DFT results

Q: What does r2SCAN+rVV10 give for Ba3Pb5S8 (R-3m)?
A: The mean mass of the heavier carrier is 0.33 mₑ.

Task: estimate the r2SCAN+rVV10 result for CdSb4Si2Zn (No. 82).
Answer: mean mass of the heavier carrier 0.30 mₑ